Calculated properties

[r2SCAN] tetragonal V4ReRu (space group #123): convex hull distance ΔE_hull = 0.0 meV per atom, E_coh = 5.81 eV atom⁻¹, electronic density of states at the Fermi level N(E_F) = 0.55 per eV per atom, Sommerfeld constant without mass enhancement = 7.74 mJ/(mol K²), calculated density = 10.16 g/cm3, formation energy E_f calculated with spin–orbit coupling (SOC) = -0.385 eV atom⁻¹
[r2SCAN] orthorhombic WPdPt (space group #44): convex hull distance ΔE_hull = 0.0 meV per atom, E_coh = 6.14 eV atom⁻¹, electronic density of states at the Fermi level N(E_F) = 0.53 per eV per atom, Sommerfeld constant without mass enhancement = 3.78 mJ/(mol K²), calculated density = 17.92 g/cm3, formation energy E_f calculated with spin–orbit coupling (SOC) = -0.204 eV atom⁻¹
[PET-MAD, harmonic, at constant volume, on a structure that the potential relaxed and DFT didn't] monoclinic Hf2CO2 (space group #11): harmonic heat capacity at 298 K by a learned potential = 94.5 J/(mol K)
[PBEsol+DMFT] CuAl2-type dimolybdenum boride (Mo2B): linear specific heat coefficient γ = 5.496 mJ/(mol K²); vs expt.: Sommerfeld coefficient = 8.52 mJ/(mol K²)
[r2SCAN] rhombohedral PtAuZn6 (space group #166): convex hull distance ΔE_hull = 84 meV per atom, E_coh = 2.47 eV atom⁻¹, electronic density of states at the Fermi level N(E_F) = 0.21 per eV per atom, Sommerfeld constant without mass enhancement = 4.08 mJ/(mol K²), calculated density = 11.26 g/cm3, formation energy E_f calculated with spin–orbit coupling (SOC) = -0.226 eV atom⁻¹
[r2SCAN] SrGaTeO6 (space group P-31c): convex hull distance ΔE_hull = 122 meV per atom, E_coh = 4.43 eV atom⁻¹, electronic density of states at the Fermi level N(E_F) = 0.86 per eV per atom, Sommerfeld constant without mass enhancement = 18.36 mJ/(mol K²), calculated density = 5.07 g/cm3, formation energy E_f calculated with spin–orbit coupling (SOC) = -1.760 eV atom⁻¹
[r2SCAN] monoclinic Ca3PdSi3 (space group #12): convex hull distance ΔE_hull = 10 meV per atom, E_coh = 4.17 eV atom⁻¹, electronic density of states at the Fermi level N(E_F) = 0.31 per eV per atom, Sommerfeld constant without mass enhancement = 5.18 mJ/(mol K²), calculated density = 3.41 g/cm3
[PBEsol+DMFT] Fe3Ir8 (space group C2/m): linear specific heat coefficient γ = 54.27 mJ/(mol K²)
[r2SCAN] tetragonal AlTaO4 (aluminum orthotantalate) (space group #88): S_vib at 50 K = 4.2 J/(mol K), S_vib at 100 K = 18.0 J/(mol K), S_vib at 200 K = 54.0 J/(mol K), S_vib at 298 K = 89.4 J/(mol K), S_vib at 600 K = 172.8 J/(mol K), S_vib at 1000 K = 244.2 J/(mol K)
[r2SCAN] monoclinic Ba2SrGe2 (space group #15): convex hull distance ΔE_hull = 65 meV per atom, E_coh = 3.35 eV atom⁻¹, electronic density of states at the Fermi level N(E_F) = 0.07 per eV per atom, Sommerfeld constant without mass enhancement = 0.90 mJ/(mol K²), calculated density = 4.53 g/cm3
[r2SCAN] orthorhombic Co6GaAl5 (space group #65): S_vib at 50 K = 6 J/(mol K), S_vib at 100 K = 48 J/(mol K), S_vib at 200 K = 163 J/(mol K), S_vib at 298 K = 260 J/(mol K), S_vib at 600 K = 454 J/(mol K), S_vib at 1000 K = 602 J/(mol K)
[r2SCAN] tetragonal Na2BaTiO4 (space group #121): S_vib at 50 K = 19.2 J/(mol K), S_vib at 100 K = 60.0 J/(mol K), S_vib at 200 K = 136.8 J/(mol K), S_vib at 298 K = 196.8 J/(mol K), S_vib at 600 K = 320.0 J/(mol K), S_vib at 1000 K = 418.4 J/(mol K)